Simulation summary

We ran HSE06 hybrid DFT on HfAuZn$_{2}$ (F$\bar{4}$3m) (remark: without LO-TO splitting) and found that its highest-frequency Γ mode without LO–TO splitting is 164 cm-1.
We ran DFT (PBEsol) on Cu$_{2}$GeSTe$_{2}$ (Imm2) (remark: without LO-TO splitting) and found that its highest-frequency Γ mode without LO–TO splitting is 303 cm-1.